Computed values

- rhombohedral TlLa7Cl12 [R-3, #148]: r²SCAN+rVV10 volume of the unit cell (hexagonal axes) 1856 Å³, number of atoms in the cell 60
- cubic Sc4Zr3TiCo8 [Pm-3m, #221]: r2SCAN (remark: doubtful) volume of the unit cell 249.4 Å³, number of formula units Z 1
- trigonal Li2SnF6 [P-31m, #162]: PW91 volume of the unit cell (Z = 1) 103.8 Å³, volume per atom 11.53 Å³
- rhombohedral TiSn2Se6 [R-3, #148]: LDA volume of the unit cell (hexagonal axes) 618.9 Å³, number of atoms in the cell 27
- Cs2Pb2I5Br [Amm2]: r²SCAN+rVV10 volume of the unit cell (20 atoms) 919.6 Å³
- cubic Ca4Rh3H12 [Im-3m, #229]: r2SCAN volume of the unit cell (Z = 2) 382.7 Å³
- Ti2GeWC4 [Cm]: PBEsol volume of the unit cell 201.5 Å³, number of formula units Z 2
- Mn2IrCo2PdGa2 [P-4m2]: PBEsol volume of the unit cell (8 atoms) 101.4 Å³
- orthorhombic Li2CuAuO2 [Fmmm, #69]: SevenNet-0 (machine-learned potential) volume of the unit cell 601.6 Å³, number of formula units Z 8, volume per atom 12.53 Å³
- cubic Ta3Hg [Pm-3n, #223]: rMS-RPBEl volume of the unit cell 145.2 Å³, number of formula units Z 2
- HfZr3O8 [P1]: MACE-MPA-0+D3(BJ) (machine-learned potential) volume of the unit cell 137.8 Å³, number of atoms in the cell 12
- L12 TaRh3: PBEsol+SOC volume of the unit cell 56.91 Å³, number of atoms in the cell 4
- CaTiO3 [P21/c]: r2SCAN volume of the unit cell (Z = 4) 257.2 Å³, volume per atom 12.86 Å³
- rhombohedral MgNi4Sb2 [R-3m, #166]: r2SCAN volume of the unit cell (hexagonal axes, Z = 3) 335.8 Å³, volume per atom 15.99 Å³
- orthorhombic SnGe2O6 [C222, #21]: PBEsol volume of the unit cell 329.6 Å³, number of formula units Z 2
- Mn2Co4AlGe [P4/mmm]: PET-OMat-S (machine-learned potential) volume of the unit cell (8 atoms) 93.13 Å³
- Al3BAs4 [P-43m]: PBE volume of the unit cell (Z = 1) 167.7 Å³
- BaYO6I [P312]: r2SCAN volume of the unit cell 151.3 Å³, number of formula units Z 1
- Zr3N4 [Fd-3m]: HSE06 volume of the unit cell 754.5 Å³, number of atoms in the cell 56
- monoclinic Ni4B3: LDA volume of the unit cell 226.2 Å³, number of formula units Z 4, volume per atom 8.079 Å³
- B2 NiAl [Pm-3m]: r2SCAN volume of the unit cell 23.44 Å³, number of formula units Z 1
- cubic Rb2NaNF6 [Fm-3m, #225]: r²SCAN+D3(BJ) volume of the unit cell (40 atoms) 549.8 Å³
- Cs3Sb2I9 [P-3m1]: B3LYP volume of the unit cell (Z = 1) 753.2 Å³
- cubic SrCaAuP [F-43m, #216]: r2SCAN volume of the unit cell (16 atoms) 393.6 Å³, volume per atom 24.60 Å³